BaPb(BO3)2 (R-3), (10-14) surface
functional: r2SCAN
E_surf: 0.61 J/m2

cubic NbYSrBaO6 (F-43m, no. 216)
functional: the RPA on formation and cohesion (on r²SCAN's orbitals)
cohesive energy E_coh from ACFDT-RPA: 6.27 eV atom⁻¹
RPA energy of formation ΔE_f: -3.34 eV atom⁻¹

triclinic Co2GeO3 (P-1, no. 2)
functional: r²SCAN+U and HSE06
static relative permittivity: 11.2

HgCdSe2 (Cm), electrons
functional: HSE06 + spin-orbit coupling
thermopower S with 1e+18 carriers/cm³ at 300 K: -146 μV/K
thermopower S with 1e+19 carriers/cm³ at 300 K: -47 μV/K